First-principles data

At the r²SCAN with spin-orbit coupling level, Rb3InAs2 in Ibam, #72 shows an inversion energy by r2SCAN (negative if inverted) of 0.88 eV.